First-principles data

Crystal & Space group & Method & Unit-cell volume (hexagonal axes) [Å³] & Number of atoms in the cell \\
\hline
BaSr2Cu3As3 & R32 & DFT-HSE06 & 637.7 & 27 \\